Calculated properties

ferroelectric lithium metatantalate [R3c] / HSE06+BSE / binding energy Eb of the lowest-energy direct exciton: 0.677 eV / optical gap (lowest bright exciton): 4.892 eV / refractive index at 589 nm including excitonic effects: 2.234 [experiment: refractive index = 2.18 (single crystal, at 633 nm, listed as n0)]
K2Pb2O3 [I213] / DFT-r2SCAN / high-frequency dielectric constant ε∞: 4.68 / lattice contribution to the permittivity ε_latt: 5.03 / refractive index n: 2.16 / birefringence Δn: 0.000 / R (below Eg): 0.135 / electronic contribution to the polarizability: 19.8 Å³ per formula unit